Computed values

At the r²SCAN+rVV10 level, the interchange of one S atom and one V atom in patrónite (vanadium tetrasulphide) (charge: 0) (remark: ends as another defect, in which an exchanged atom lies far from the site that it was given) shows a defect formation energy E_form of a closely spaced antisite pair of 3.93 eV. At the r²SCAN+rVV10 level, the (Sn_Zr + Zr_Sn) defect complex in zirconium tin sulfide (ZrSnS3) (#62) (charge: 0) shows a defect formation energy E_form of a closely spaced antisite pair of 2.17 eV. According to DFT-r2SCAN, the (N_S + S_N) defect complex in α-Zr2N2S (charge: 0) has a defect formation energy E_form of a closely spaced antisite pair of 4.95 eV. According to DFT-r2SCAN, Ir and Mg on each other's sites in Mg3IrO6 (R-3) (charge: 0) has a defect formation energy E_form of a closely spaced antisite pair of 3.71 eV. At the DFT-r2SCAN level, the (C_N + N_C) defect complex in Al7C3N3 (#186) (charge: 0) shows a defect formation energy E_form of a closely spaced antisite pair of -1.68 eV.